| formula | symmetry | method | average distance between Se and its 5 nearest neighbours [angstrom] |
|---|---|---|---|
| In2Ge2Ga2Te5Se | Amm2, no. 38 | PBEsol | 2.876 |